Compound	Symmetry	Functional	B0 [GPa]
Mn3Nb2Ta	P4/mmm	GGA-PBEsol	246
Zn2HfY	P4/mmm	r²SCAN	91
Ga3ZnAg2	C2/m	r²SCAN	81
Y2CoCu	P21/m	r²SCAN	64